According to r²SCAN, V4Mo3Sn (P4/mmm) has a reflectivity (450 nm) of 58 %, a reflectivity (550 nm) of 57 %, a reflectivity (633 nm) of 58 % and a reflectivity (650 nm) of 59 %.
According to r2SCAN+rVV10, zirconium(0001) deposited on titanium monosilicide (001) (remark: this method failed its lab check) has an interfacial cleavage energy of 3.44 J/m², an interfacial work of adhesion (bounded above by 2γ of the metal) of 3.44 J/m² and an equilibrium contact angle of 40 degrees.
At the r²SCAN level, ScV6Sn4 (R-3m) shows a ρ_calc of 7.13 g/cm³.
According to r²SCAN, PdGe2 (Pnnm) has a ρ_calc of 7.914 g/cm³, a mean NN distance of 2.520 Å, a cell length a of 5.921 Å, a unit-cell parameter b of 6.136 Å, a c-axis lattice parameter of 2.907 Å and an average distance from the Pd site to its 6 nearest neighbors of 2.540 Å.
According to PET-OMat-S (machine-learned potential), titanium dioxide (I4_1/a) (fixed NbO2 cell) has a highest Γ-point phonon frequency of the simulation cell of 749.4 cm⁻¹.
According to r²SCAN, double perovskite Sr2ZnUO6 (calculated at 300 K) has an intragranular κ_lat along the a axis (grain size 100 nm) of 2.2 W/(m K), a lattice thermal conductivity along the b axis within a single 100 nm grain of 2.0 W/(m K) and an intragrain lattice thermal conductivity along c for a grain size of 100 nm of 2.3 W/(m K).
At the r²SCAN level, Nb5Mn3 (P4/mmm) shows a N_4d(EF) of Nb in states/(eV·Nb atom) of 0.39 and a N_3d(EF) of Mn in states/(eV·Mn atom) of 0.38.
At the r²SCAN level, a boron interstitial defect in α-niobium dioxide shows a B–host binding energy for a single guest atom of -1.58 eV, a volume change on inserting one B atom of 7.3 Å³ and a Δμ_tot of the cell upon incorporation of a single B atom of 2.99 Bohr magnetons.
At the GGA-PBEsol level, VIr (I4_1/amd) (fixed TaIr cell) shows a ρ0λ within the basal plane of 9.474 10⁻¹⁶ Ω m² and a ρλ along the c-axis of 8.010 10⁻¹⁶ Ω m².
According to PET-MAD-S 1.6 (machine-learned potential), a Sc6Rh5Ge(001) slab (Immm) (6.8 Å thick film) has a surface energy of 1.82 J/m².
At the r2SCAN with HSE06 band edges level, a germanium-on-magnesium antisite in chalcopyrite magnesium germanium phosphide (Δμ at the growth limit of lowest defect ΔHf) shows an E_f(q = +2, EF = E_VBM) of -0.76 eV, an E_f(q = +1, EF = E_VBM) of 0.27 eV, an E_f(q = 0, EF = E_VBM) of 1.58 eV, an E_f(q = -1, EF = E_VBM) of 3.88 eV and an E_f(q = -2, EF = E_VBM) of 6.11 eV.
At the r²SCAN level, Mg (I4/mmm) shows a formation energy of 0.03 eV per atom.
At the r2SCAN+rVV10 level, Rb3TaTe2S2 (Fmm2) shows an average atomic basin volume of rubidium from Bader analysis of 30.3 Å³, an average atomic basin volume of tantalum from Bader analysis of 16.8 Å³, an average atomic basin volume of tellurium from Bader analysis of 55.4 Å³ and an average atomic basin volume of sulfur from Bader analysis of 40.6 Å³.
At the r²SCAN level, ScSi(010)/Si(001), F interstitial at the interface (2D concentration of 1.69×10¹⁴ atoms per cm²) (remark: the Fermi level reaches a band edge; an idealized interface; this method failed its lab check) shows a Schottky barrier height change for electrons relative to the clean interface of 0.01 eV.
At the r2SCAN with HSE06 band edges level, fluorine on the oxygen site in MgGe2O5 (P-1) (Wyck. 2i, x/a = 0.12, y/b = 0.95, z/c = 0.25) (remark: further charges may be stable) shows a number of unpaired electrons in the +1 charge state of 0.00 and a number of unpaired electrons in the 0 charge state of 1.
At the r2SCAN+U level, CrNb2O6 (C2/c) shows a second-order elastic constant C46 of -12.7 GPa.